{"compound": "Zr2Fe", "space_group": "I4/mcm", "method": "PET-OMAD-S (machine-learned potential)", "bulk modulus B [GPa]": 117}
{"compound": "CuGeLi2", "space_group": "F-43m, no. 216", "method": "DFT (LDA)", "bulk modulus B [GPa]": 74}
{"compound": "AlC2InTh6", "space_group": "Fm-3m, no. 225", "method": "DFT-r2SCAN", "bulk modulus B [GPa]": 90}
{"compound": "K2Na13Bi5", "space_group": "I4/mmm", "method": "r2SCAN+rVV10", "bulk modulus B [GPa]": 21}